| Compound | Space group | Case | Method | Result | lab value |
|---|---|---|---|---|---|
| W2GaP | P4mm | - | r²SCAN | minimum optical phonon frequency ω_min at the Γ point (imaginary modes negative) 129.2 cm^-1 | - |
| tetragonal Li2MgHgSb2 | P-4m2 | - | PBEsol | minimum optical phonon frequency ω_min at the Γ point (imaginary modes negative) 40.18 cm^-1 | - |
| tetragonal CuPS3 | P42/mnm | 8 GPa | r²SCAN | minimum optical phonon frequency ω_min at the Γ point (imaginary modes negative) 50.13 cm^-1; mean electronic dielectric constant ε∞ 7.886; polarization-averaged long-wavelength refractive index 2.808 | - |
| tetragonal YSi2TaO8 | I-4 | - | r²SCAN | minimum optical phonon frequency ω_min at the Γ point (imaginary modes negative) 170.9 cm^-1; average lattice thermal conductivity at room temperature 10.28 W m-1 K-1; phonon thermal conductivity perpendicular to the c-axis at room temperature 11.98 W m-1 K-1; lattice thermal conductivity in the c direction at room temperature 6.895 W m-1 K-1; directionally averaged lattice thermal conductivity at room temperature without isotope scattering 10.29 W m-1 K-1 | - |
| SrBi2In2O7 | R32 | - | MACE-MPA-0 (machine-learned potential) | minimum optical phonon frequency ω_min at the Γ point (imaginary modes negative) -114.8 cm^-1 | - |
| LaNi2Si | R-3m | - | MACE-MPA-0 (machine-learned potential) | minimum optical phonon frequency ω_min at the Γ point (imaginary modes negative) 70.14 cm^-1 | - |
| CaAg2Se2 | I4/mmm | - | PBEsol | minimum optical phonon frequency ω_min at the Γ point (imaginary modes negative) 43.66 cm^-1; strong-absorption edge at α = 10 × 10⁴ cm⁻¹ 1.428 eV; R(589 nm) 36.59 %; n at 589 nm 3.372; extinction coefficient at 589 nm 1.469; n at 193 nm 1.885 | - |
| tetragonal HgCdC4N4S4 | I-4 | +3% strain applied along the [100] axis | PBEsol | minimum optical phonon frequency ω_min at the Γ point (imaginary modes negative) 30.73 cm^-1; mean electronic dielectric constant ε∞ 3.425; polarization-averaged long-wavelength refractive index 1.851 | unstrained HgCdC4N4S4 (I-4): refractive index 1.7583 (single crystal, at 589.3 nm, along c, 293 K) |